DFT results

MgMn4S8 (R-3m) | r2SCAN | logarithmic derivative of the magnetic moment with respect to volume: 0.41 | B: 45.1 GPa
ScZr2Mn (I4/mmm) | r2SCAN | logarithmic derivative of the magnetic moment with respect to volume: 0.58 | B: 73.8 GPa
Zr2Co3Ni4 (Fmmm) | r2SCAN | logarithmic derivative of the magnetic moment with respect to volume: 1.20 | B: 184 GPa
Fe6PdPt (Cmmm) | r2SCAN | logarithmic derivative of the magnetic moment with respect to volume: 0.37 | B: 186 GPa